Computed values

formula  space group  case  theory  remark  result
hexagonal Ta$_{2}$GaC (0001) covered by face-centered cubic Pt (111)  -  -  r2SCAN+rVV10  -  work of separation W$_{sep}$ 6.21 J/m^2; smallest cross-interface atomic separation 2.52 angstrom; junction contact potential 0.791 eV
tetragonal NiLaC  P4$_{2}$/mmc, no. 131  -  r2SCAN meta-GGA  -  plasma energy ħω_p 3.43 eV; Fermi velocity v$_{F}$ (rms) 4.54 ×10⁵ m/s; ρλ 19.7 ×10⁻¹⁶ Ω m²; ω$_{p}$,min 1.56 eV; max. plasma freq. 4.05 eV; product of resistivity and electron mean free path along the most favourable axis 14.1 ×10⁻¹⁶ Ω m²
orthorhombic Ir$_{2}$CrO$_{7}$  C222$_{1}$, no. 20  -  r2SCAN+rVV10  -  theoretical band-gap energy 0.0 eV
LaMgAl  P63mc  -  r2SCAN meta-GGA  -  lanthanum electric field gradient (V$_{zz}$) -4.97 ×10²¹ V/m²; asymmetry parameter of the electric field gradient at La 0.00; magnitude of e²qQ/h at the La site 24.8 MHz; highest NQR transition frequency for La 5.31 MHz; magnesium electric field gradient (V$_{zz}$) 1.65 ×10²¹ V/m²; asymmetry parameter of the electric field gradient at Mg 0.00
monoclinic RuCuCa$_{2}$O$_{6}$  P2$_{1}$/c, no. 14  -  r2SCAN shifted to the HSE06 gap  -  refractive index n (λ → ∞) 3.33; high-frequency relative permittivity 11.1; optical constant n at 589 nm 2.70; optical anisotropy Δn in the long-wavelength limit 0.169; birefringence at a wavelength of 589 nm 0.364; direct-transition absorption onset at α = 1 × 10⁴ cm⁻¹ 1.34 eV
rhombohedral YRbS$_{2}$  R-3m, no. 166  Y$_{\mathrm{i}}$  r2SCAN+rVV10 with HSE06 band edges  further charges may be stable  structural relaxation energy after a defect of charge +2 captures a hole 0.32 eV; average phonon energy for hole capture in charge state +2 32 meV; lower bound on the Huang–Rhys factor S for hole capture in charge state +2 10.2
beta-Ga2O3  C2/m  interstitial Co  DD-RSH-CAM  further charges may be stable  full width at half maximum of the emission band at room temperature for electron capture at charge +3 0.77 eV
rhombohedral Al$_{4}$Pt$_{2}$V  R-3m, no. 166  -  r2SCAN meta-GGA  -  Pt–Al nearest-neighbor distance 2.53 angstrom; V–Al nearest-neighbor distance 2.67 angstrom